Calculated properties

1. intermetallic RhPtNi2 (P4mm, No. 99), (110) surface plane, 5.7 Å film: PBEsol+DMFT Sommerfeld coefficient 41.00 mJ/(mol K²)
2. NiCo2Se4 (C2/m): PBEsol+DMFT Sommerfeld coefficient 12.929 mJ/(mol K²)
3. NiAgIn4 (P4/nbm), 1 + 1 superlattice: PBEsol+DMFT Sommerfeld coefficient 6.876 mJ/(mol K²)
4. W2MoS2Se2Te2 (P3m1, No. 156): PBEsol+DMFT Sommerfeld coefficient 1.161 mJ/(mol K²)
5. Nb4W5 (I4/mmm), (100) surface, 4.8 Å film: PBEsol+DMFT Sommerfeld coefficient 31.275 mJ/(mol K²)
6. intermetallic Co3Ni (P63/mmc, No. 194), (0001) surface plane, 7.9 Å film: PBEsol+DMFT Sommerfeld coefficient 115.92 mJ/(mol K²)
7. intermetallic TiV2 (Fd-3m, No. 227): PBEsol+DMFT Sommerfeld coefficient 26.967 mJ/(mol K²)
8. Nb3SeS8 (C2/m, No. 12): PBEsol+DMFT Sommerfeld coefficient 21.65 mJ/(mol K²)
9. TiBr2Cl (Amm2, No. 38), +1% biaxial strain in the (100) plane, other dimensions held: PBEsol+DMFT Sommerfeld coefficient 15.712 mJ/(mol K²)
10. Au4Co3IrTe8 (gold cobalt iridium telluride) (R-3m, No. 166): PBEsol+DMFT Sommerfeld coefficient 14.56 mJ/(mol K²)
11. Ni7GaAs2 (I4/mmm), +1% biaxial strain in the (001) plane: PBEsol+DMFT Sommerfeld coefficient 15.55 mJ/(mol K²)
12. Sc3VHf3N8 (scandium vanadium hafnium nitride) (R-3m, No. 166): PBEsol+DMFT Sommerfeld coefficient 18.05 mJ/(mol K²)
13. Ti3TaIn2C2 (titanium tantalum indium carbide) (P3m1, No. 156): PBEsol+DMFT Sommerfeld coefficient 5.752 mJ/(mol K²)
14. intermetallic LaCo2Zn2 (I4/mmm, No. 139): PBEsol+DMFT Sommerfeld coefficient 12.565 mJ/(mol K²)
15. Pt5NiAs (P4/mmm): PBEsol+DMFT Sommerfeld coefficient 25.221 mJ/(mol K²)
16. VMoP2 (vanadium molybdenum phosphide) (Pmm2, No. 25), 1 + 1 superlattice: PBEsol+DMFT Sommerfeld coefficient 6.236 mJ/(mol K²)
17. CoPt4Ni3 (I4/mmm), at 4.5 GPa: PBEsol+DMFT Sommerfeld coefficient 66.016 mJ/(mol K²)
18. CuSiS2Se (C2/m, No. 12), +1.2% biaxial strain in the (001) plane: PBEsol+DMFT Sommerfeld coefficient 8.830 mJ/(mol K²)
19. ScTiSi (scandium titanium silicide) (P4/nmm, No. 129): PBEsol+DMFT Sommerfeld coefficient 7.092 mJ/(mol K²)
20. Sr2CuF8 (C2/m): PBEsol+DMFT Sommerfeld coefficient 56.22 mJ/(mol K²)
21. FeIr3 (Pm-3m), -1.6% uniaxial strain along [001]: PBEsol+DMFT Sommerfeld coefficient 14.400 mJ/(mol K²)
22. CuAl2Se4 (copper aluminum selenide) (I-42m, No. 121), (101) surface plane, 14.3 Å film: PBEsol+DMFT Sommerfeld coefficient 13.538 mJ/(mol K²)
23. intermetallic Sc2FeCo (P4/mmm, No. 123): PBEsol+DMFT Sommerfeld coefficient 21.668 mJ/(mol K²)
24. Ca2CoNi3 (C2/m), +3.6% uniaxial strain along [010]: PBEsol+DMFT Sommerfeld coefficient 25.440 mJ/(mol K²)